{"compound": "orthorhombic Ca3VN3", "space_group": "#63", "system": "T = 600 K", "method": "r²SCAN", "50% quantile of the κ_L-weighted phonon frequency distribution [cm⁻¹]": 76, "90% quantile of the κ_L-weighted phonon frequency distribution [cm⁻¹]": 244}
{"compound": "tetragonal Ga2Se2S", "space_group": "#109", "system": "T = 600 K", "method": "r2SCAN+rVV10", "50% quantile of the κ_L-weighted phonon frequency distribution [cm⁻¹]": 29, "90% quantile of the κ_L-weighted phonon frequency distribution [cm⁻¹]": 142}
{"compound": "trigonal Ag2InAlO4", "space_group": "#164", "system": "T = 600 K", "method": "r²SCAN", "50% quantile of the κ_L-weighted phonon frequency distribution [cm⁻¹]": 95, "90% quantile of the κ_L-weighted phonon frequency distribution [cm⁻¹]": 242}
{"compound": "monoclinic AgGeSbO5", "space_group": "#15", "system": "T = 300 K", "method": "r²SCAN", "50% quantile of the κ_L-weighted phonon frequency distribution [cm⁻¹]": 71, "90% quantile of the κ_L-weighted phonon frequency distribution [cm⁻¹]": 288}
{"compound": "trigonal CdZnSe2", "space_group": "#156", "system": "T = 300 K", "method": "r2SCAN+rVV10", "50% quantile of the κ_L-weighted phonon frequency distribution [cm⁻¹]": 36, "90% quantile of the κ_L-weighted phonon frequency distribution [cm⁻¹]": 84}
{"compound": "triclinic CuSb2F12", "space_group": "#2", "system": "T = 300 K", "method": "r2SCAN+rVV10", "50% quantile of the κ_L-weighted phonon frequency distribution [cm⁻¹]": 46, "90% quantile of the κ_L-weighted phonon frequency distribution [cm⁻¹]": 199}
{"compound": "hexagonal La3CuGeS7", "space_group": "#173", "system": "T = 300 K", "method": "r²SCAN", "50% quantile of the κ_L-weighted phonon frequency distribution [cm⁻¹]": 37, "90% quantile of the κ_L-weighted phonon frequency distribution [cm⁻¹]": 76}
{"compound": "monoclinic Ca2Zn2As3", "space_group": "#12", "system": "T = 300 K", "method": "r²SCAN", "50% quantile of the κ_L-weighted phonon frequency distribution [cm⁻¹]": 44, "90% quantile of the κ_L-weighted phonon frequency distribution [cm⁻¹]": 121}
{"compound": "La2TiVO6", "space_group": "P21/c", "system": "at 300 K", "method": "r2SCAN+U", "50% quantile of the κ_L-weighted phonon frequency distribution [cm⁻¹]": 52, "90% quantile of the κ_L-weighted phonon frequency distribution [cm⁻¹]": 180}
{"compound": "tetragonal BaPr2Sc2O7", "space_group": "#136", "system": "T = 600 K", "method": "r²SCAN", "50% quantile of the κ_L-weighted phonon frequency distribution [cm⁻¹]": 50, "90% quantile of the κ_L-weighted phonon frequency distribution [cm⁻¹]": 250}
{"compound": "rhombohedral Zn3In2Te6", "space_group": "#146", "system": "T = 300 K", "method": "r2SCAN+rVV10", "50% quantile of the κ_L-weighted phonon frequency distribution [cm⁻¹]": 25, "90% quantile of the κ_L-weighted phonon frequency distribution [cm⁻¹]": 52}
{"compound": "CoMn2O4", "space_group": "I41/amd", "system": "at 600 K", "method": "r2SCAN+U", "50% quantile of the κ_L-weighted phonon frequency distribution [cm⁻¹]": 76, "90% quantile of the κ_L-weighted phonon frequency distribution [cm⁻¹]": 261}
{"compound": "orthorhombic Ta2Sb2S7", "space_group": "#44", "system": "T = 300 K", "method": "r2SCAN+rVV10", "50% quantile of the κ_L-weighted phonon frequency distribution [cm⁻¹]": 35, "90% quantile of the κ_L-weighted phonon frequency distribution [cm⁻¹]": 100}
{"compound": "monoclinic SrLaFeSnO6", "space_group": "#7", "system": "T = 300 K", "method": "r2SCAN+U", "50% quantile of the κ_L-weighted phonon frequency distribution [cm⁻¹]": 52, "90% quantile of the κ_L-weighted phonon frequency distribution [cm⁻¹]": 185}
{"compound": "AsO2", "space_group": "P-1", "system": "at 300 K", "method": "r2SCAN+rVV10", "50% quantile of the κ_L-weighted phonon frequency distribution [cm⁻¹]": 50, "90% quantile of the κ_L-weighted phonon frequency distribution [cm⁻¹]": 169}
{"compound": "orthorhombic Sr2Sn", "space_group": "#62", "system": "T = 300 K", "method": "r²SCAN", "50% quantile of the κ_L-weighted phonon frequency distribution [cm⁻¹]": 35, "90% quantile of the κ_L-weighted phonon frequency distribution [cm⁻¹]": 89}
{"compound": "orthorhombic Hg3CdTe4", "space_group": "#31", "system": "T = 300 K", "method": "r2SCAN+rVV10", "50% quantile of the κ_L-weighted phonon frequency distribution [cm⁻¹]": 20, "90% quantile of the κ_L-weighted phonon frequency distribution [cm⁻¹]": 74}
{"compound": "monoclinic Sr2Mn3O8", "space_group": "#12", "system": "T = 300 K", "method": "r2SCAN+U", "50% quantile of the κ_L-weighted phonon frequency distribution [cm⁻¹]": 73, "90% quantile of the κ_L-weighted phonon frequency distribution [cm⁻¹]": 194}
{"compound": "cubic Ba4MnSn3O12", "space_group": "#229", "system": "T = 300 K", "method": "r2SCAN+U", "50% quantile of the κ_L-weighted phonon frequency distribution [cm⁻¹]": 66, "90% quantile of the κ_L-weighted phonon frequency distribution [cm⁻¹]": 217}
{"compound": "BaGd2ZnO5", "space_group": "Pnma", "system": "at 300 K", "method": "r²SCAN", "50% quantile of the κ_L-weighted phonon frequency distribution [cm⁻¹]": 48, "90% quantile of the κ_L-weighted phonon frequency distribution [cm⁻¹]": 162}
{"compound": "tetragonal Na5Eu4Si4O16F", "space_group": "#82", "system": "T = 300 K", "method": "r²SCAN", "50% quantile of the κ_L-weighted phonon frequency distribution [cm⁻¹]": 51, "90% quantile of the κ_L-weighted phonon frequency distribution [cm⁻¹]": 280}
{"compound": "4H-BaRuO3", "space_group": "#194", "system": "T = 300 K", "method": "r²SCAN", "50% quantile of the κ_L-weighted phonon frequency distribution [cm⁻¹]": 65, "90% quantile of the κ_L-weighted phonon frequency distribution [cm⁻¹]": 219}
{"compound": "orthorhombic CaGa2S4", "space_group": "#66", "system": "T = 600 K", "method": "r²SCAN", "50% quantile of the κ_L-weighted phonon frequency distribution [cm⁻¹]": 58, "90% quantile of the κ_L-weighted phonon frequency distribution [cm⁻¹]": 167}
{"compound": "Bi2OS2", "space_group": "Cmc21", "system": "at 300 K", "method": "r²SCAN", "50% quantile of the κ_L-weighted phonon frequency distribution [cm⁻¹]": 30, "90% quantile of the κ_L-weighted phonon frequency distribution [cm⁻¹]": 153}
{"compound": "monoclinic VAs2O7", "space_group": "#4", "system": "T = 600 K", "method": "r2SCAN+U", "50% quantile of the κ_L-weighted phonon frequency distribution [cm⁻¹]": 57, "90% quantile of the κ_L-weighted phonon frequency distribution [cm⁻¹]": 283}
{"compound": "cubic MgTiIrGa", "space_group": "#216", "system": "T = 300 K", "method": "r²SCAN", "50% quantile of the κ_L-weighted phonon frequency distribution [cm⁻¹]": 74, "90% quantile of the κ_L-weighted phonon frequency distribution [cm⁻¹]": 139}
{"compound": "monoclinic Gd2O3", "space_group": "C2/m", "system": "at 300 K", "method": "r²SCAN", "50% quantile of the κ_L-weighted phonon frequency distribution [cm⁻¹]": 52, "90% quantile of the κ_L-weighted phonon frequency distribution [cm⁻¹]": 183}
{"compound": "orthorhombic CuBSe2", "space_group": "#33", "system": "T = 300 K", "method": "r²SCAN", "50% quantile of the κ_L-weighted phonon frequency distribution [cm⁻¹]": 41, "90% quantile of the κ_L-weighted phonon frequency distribution [cm⁻¹]": 81}
{"compound": "rhombohedral Sb2Te2S", "space_group": "#166", "system": "T = 300 K", "method": "r2SCAN+rVV10", "50% quantile of the κ_L-weighted phonon frequency distribution [cm⁻¹]": 34, "90% quantile of the κ_L-weighted phonon frequency distribution [cm⁻¹]": 118}
{"compound": "orthorhombic LaYbS3", "space_group": "#62", "system": "T = 300 K", "method": "r²SCAN", "50% quantile of the κ_L-weighted phonon frequency distribution [cm⁻¹]": 41, "90% quantile of the κ_L-weighted phonon frequency distribution [cm⁻¹]": 111}
{"compound": "monoclinic MgV2O2F8", "space_group": "#12", "system": "T = 300 K", "method": "r2SCAN+rVV10", "50% quantile of the κ_L-weighted phonon frequency distribution [cm⁻¹]": 58, "90% quantile of the κ_L-weighted phonon frequency distribution [cm⁻¹]": 322}
{"compound": "orthorhombic BaTm2O4", "space_group": "#62", "system": "T = 600 K", "method": "r²SCAN", "50% quantile of the κ_L-weighted phonon frequency distribution [cm⁻¹]": 58, "90% quantile of the κ_L-weighted phonon frequency distribution [cm⁻¹]": 138}